r²SCAN with HSE06 band edges predicts that potassium on the barium site (K_Ba) in monoclinic Ba2LaTaO6 (space group #12) has an emission width at 300 K (electron capture at charge 0) of 0.73 eV.

r²SCAN predicts that tetragonal Y2InGa2P5 (space group #107) has a density of 4.785 g/cm³, a mean distance to the nearest neighbour of 2.564 Å, a lattice constant a of 3.907 Å, a lattice constant c of 26.70 Å and a mean distance from the P site to its first shell of neighbours of 2.711 Å.

HSE06 predicts that hexagonal Ta2RuN (space group #187) has a lowest optical phonon at the zone centre (negative if imaginary) of -155.7 cm⁻¹.

r²SCAN predicts that the (100) surface of HfZrO4 (space group P21/c) (ending in O over Hf, from the bulk band edges) has a surface electron affinity of 2.6 eV.

r²SCAN+U predicts that MgFeTiO4 (space group P41) has a mean field temperature of 42 K and a Curie Weiss temperature of 42 K.

r²SCAN gives orthorhombic CaRu2CP (space group #63) an elastic constant (C44) of 51.2 GPa, an elastic constant (C55) of 81.4 GPa and an elastic constant (C66) of 76.6 GPa.

r²SCAN+U predicts that tetragonal Mg7Ni2Mn7O16 (space group #111) has a largest atomic moment of 4.19 μB, a magnetisation of 0.04 T and a lead of parallel spins over the best other order of -56 meV per magnetic atom.

r²SCAN predicts that triclinic ordered Hf0.125Ti0.875O2 (space group #1) (-1% uniaxial strain parallel to [001]) has a longest distance from Ti to its first shell of neighbours of 2.098 Å and a mean transverse strain of 0.377 %.

r²SCAN+rVV10 gives P21/c TaON(100) on Fm-3m ZrO2(110) a work of separation of 1.79 J/m², a shortest distance across of 1.79 Å and an interface dipole of 0.776 eV.

r²SCAN+SOC gives n-type conduction in monoclinic FeGeSe (space group #14) (remark: The undoped crystal's own electrons and holes change the coefficient by 10 μV/K or more up to 10¹⁹ per cm³ at 600 K and up to 10²⁰ at 900 K, and the second set's often at heavier doping and lower temperature too. Those values hang on the gap, and on giving electrons and holes the same relaxation time. r2SCAN usually makes a gap too narrow) a Seebeck coefficient at 300 K (doping 1e+18 per cm³) of -622 μV/K, a Seebeck coefficient at 300 K (doping 1e+19 per cm³) of -425 μV/K, a Seebeck coefficient at 300 K (doping 1e+20 per cm³) of -234 μV/K and a Seebeck coefficient at 300 K (doping 1e+21 per cm³) of -79 μV/K.

r²SCAN gives orthorhombic Pd3Si (space group #62) a rms displacement at 298 K (Pd, a) of 0.083 Å, a rms displacement at 298 K (Pd, b) of 0.076 Å, a rms displacement at 298 K (Pd, c) of 0.083 Å, a rms displacement at 298 K (Si, a) of 0.080 Å, a rms displacement at 298 K (Si, b) of 0.079 Å and a rms displacement at 298 K (Si, c) of 0.087 Å.

HSE06 gives Ga2Al2BAs5 (space group Cm) (Cm order with 58% unlike pairs) a lattice constant a of 3.860 Å, a lattice constant b of 6.711 Å, a lattice constant c of 8.758 Å, a density of 4.642 g/cm³ and a mean distance to the nearest neighbour of 2.305 Å.